DFT results

orthorhombic Cs2La2Ti3O10 in Fmm2
functional: DFT-r2SCAN
quadrupole coupling size (La): 10.1 MHz
highest NQR line (La): 2.16 MHz

hexagonal SrAuGa in P63/mmc
functional: DFT-r2SCAN
quadrupole coupling size (Ga): 49.9 MHz
highest NQR line (Ga): 25.0 MHz

LaVSe4 in P-1
functional: r2SCAN+rVV10
quadrupole coupling size (V): 3.11 MHz
highest NQR line (V): 0.653 MHz

trigonal Rb2LuScS4 in P-3m1
functional: r2SCAN+rVV10
quadrupole coupling size (Lu): 210 MHz
highest NQR line (Lu): 45.0 MHz
field gradient Vzz (Sc): 0.89 ×10²¹ V/m²
field gradient's asymmetry (Sc): 0.00
quadrupole coupling size (Sc): 4.74 MHz
highest NQR line (Sc): 1.02 MHz

trigonal ordered K0.5Li0.5CuSe in P-3m1
functional: DFT-r2SCAN
quadrupole coupling size (Li): 0.017 MHz
highest NQR line (Li): 0.009 MHz
field gradient Vzz (Cu): 6.96 ×10²¹ V/m²
field gradient's asymmetry (Cu): 0.00
quadrupole coupling size (Cu): 37.0 MHz
highest NQR line (Cu): 18.5 MHz

Ti3TaC2 in R-3m
functional: DFT-r2SCAN
quadrupole coupling size (Ta): 167 MHz
highest NQR line (Ta): 35.8 MHz

Li3Mn3RhS8 in R-3m
functional: DFT-r2SCAN
quadrupole coupling size (Mn): 12.5 MHz
highest NQR line (Mn): 3.50 MHz
field gradient Vzz (Rh): -0.47 ×10²¹ V/m²
field gradient's asymmetry (Rh): 0.31

La3Co4Si4 in I-43m
functional: DFT-r2SCAN
quadrupole coupling size (Co): 13.3 MHz
highest NQR line (Co): 2.84 MHz
field gradient Vzz (Si): -2.82 ×10²¹ V/m²
field gradient's asymmetry (Si): 0.00

tetragonal LaPd4Zn8 in I4/mmm
functional: DFT-r2SCAN
quadrupole coupling size (Pd): 116 MHz
highest NQR line (Pd): 34.6 MHz

monoclinic SiSeS in P21/c
functional: r2SCAN+rVV10
quadrupole coupling size (S): 21.6 MHz
highest NQR line (S): 11.5 MHz

monoclinic Rb2KCeBr6 in P21/c
functional: r2SCAN+U
quadrupole coupling size (K): 0.544 MHz
highest NQR line (K): 0.294 MHz

tetragonal SrRh2GaSi in P4/nmm
functional: DFT-r2SCAN
quadrupole coupling size (Ga): 6.85 MHz
highest NQR line (Ga): 3.42 MHz
field gradient Vzz (Si): -2.23 ×10²¹ V/m²
field gradient's asymmetry (Si): 0.00